{"formula": "ScInS2", "sg": "R-3m", "xc": "TM", "unit cell volume (hexagonal axes) [Å³]": 264.5, "number of formula units Z": 3}
{"formula": "Au2Ga2C3", "sg": "R3m", "xc": "PBEsol", "unit cell volume (hexagonal axes) [Å³]": 291.8, "number of formula units Z": 3}
{"formula": "Ba18Y11Mo6SbO54", "sg": "No. 2", "xc": "r²SCAN", "unit cell volume (Z = 1) [Å³]": 1369}
{"formula": "Ta4Nb3", "sg": "No. 166", "xc": "mBEEF", "unit cell volume (hexagonal axes, Z = 3) [Å³]": 365.3, "volume per atom [Å³]": 17.39}
{"formula": "FeNi3", "sg": "Pmmm", "xc": "WC", "unit cell volume (Z = 1) [Å³]": 42.60}
{"formula": "TiRuAl2", "sg": "No. 216", "xc": "r²SCAN", "unit cell volume [Å³]": 228.9, "number of formula units Z": 4}
{"formula": "ZrNiSi", "sg": "No. 139", "xc": "MACE-MPA-0 (machine-learned potential)", "unit cell volume (12 atoms) [Å³]": 182.5}
{"formula": "Hf8Zr8C12F9", "sg": "No. 164", "xc": "r²SCAN", "unit cell volume [Å³]": 479.9, "number of atoms in the cell": 37, "volume per atom [Å³]": 12.97}
{"formula": "RuO2", "sg": "P42/mnm", "xc": "LDA", "unit cell volume (6 atoms) [Å³]": 60.52}
{"formula": "Sr2ZrTiO6", "sg": "No. 123", "xc": "PBE", "unit cell volume [Å³]": 134.6, "number of formula units Z": 1}
{"formula": "WSnTe4", "sg": "No. 156", "xc": "LDA", "unit cell volume (6 atoms) [Å³]": 160.2}
{"formula": "Cu23Sn6", "sg": "No. 225", "xc": "r²SCAN", "unit cell volume (Z = 4) [Å³]": 1637}
{"formula": "Ta2NbRuN4", "sg": "No. 25", "xc": "HSE06", "unit cell volume (8 atoms) [Å³]": 85.00}
{"formula": "MoAl", "sg": "No. 51", "xc": "HSE06", "unit cell volume [Å³]": 60.05, "number of atoms in the cell": 4}
{"formula": "Hf3WC4", "sg": "No. 221", "xc": "LDA", "unit cell volume (Z = 1) [Å³]": 90.27}
{"formula": "Co3IrGeSi3", "sg": "No. 146", "xc": "HSE06", "unit cell volume (hexagonal axes) [Å³]": 275.8, "number of atoms in the cell": 24}
{"formula": "cadmium metatantalate", "sg": "No. 136", "xc": "r²SCAN", "unit cell volume (18 atoms) [Å³]": 223.2}
{"formula": "NaCa2AgBr6", "sg": "R3", "xc": "LDA", "unit cell volume (hexagonal axes, 30 atoms) [Å³]": 834.0}
{"formula": "calcium nitride fluoride", "sg": "No. 59", "xc": "HSE06", "unit cell volume (Z = 2) [Å³]": 124.8}
{"formula": "cubic ZrO2", "sg": "Fm-3m", "xc": "r2SCAN0", "unit cell volume [Å³]": 129.6, "number of formula units Z": 4}
{"formula": "RbNaAuBi", "sg": "Ama2", "xc": "PBEsol", "unit cell volume (Z = 4) [Å³]": 523.8}
{"formula": "TaNbWMo", "sg": "No. 215", "xc": "PET-OMat-S (machine-learned potential)", "unit cell volume [Å³]": 272.1, "number of formula units Z": 4}
{"formula": "TlAs3O8", "sg": "P-3", "xc": "HSE06", "unit cell volume [Å³]": 182.2, "number of atoms in the cell": 12}
{"formula": "Zr2TaWN2", "sg": "No. 99", "xc": "PET-OMat-S (machine-learned potential)", "unit cell volume [Å³]": 88.25, "number of formula units Z": 1, "volume per atom [Å³]": 14.71}
{"formula": "B2NP", "sg": "No. 187", "xc": "LDA", "unit cell volume (Z = 1) [Å³]": 47.54}
{"formula": "Cs2InBr5", "sg": "No. 123", "xc": "SevenNet-l3i5 (machine-learned potential)", "unit cell volume (Z = 1) [Å³]": 354.5}
{"formula": "CoPt2", "sg": "No. 139", "xc": "MEAM (force field)", "unit cell volume [Å³]": 84.18, "number of formula units Z": 2}
{"formula": "IrSb3", "sg": "Im-3", "xc": "PBE", "unit cell volume (Z = 8) [Å³]": 829.4}
{"formula": "Ag3RuBr7", "sg": "No. 8", "xc": "r2SCAN+rVV10", "unit cell volume (22 atoms) [Å³]": 578.2}
{"formula": "ordered Hf0.2Ti0.8Zn", "sg": "No. 123", "xc": "r2SCAN+rVV10", "unit cell volume (10 atoms) [Å³]": 155.4}
{"formula": "Ba4Hg2As3P", "sg": "No. 8", "xc": "r²SCAN", "unit cell volume (20 atoms) [Å³]": 646.7}
{"formula": "Sr2RuPt3Si4", "sg": "No. 115", "xc": "HSE06", "unit cell volume [Å³]": 179.2, "number of formula units Z": 1, "volume per atom [Å³]": 17.92}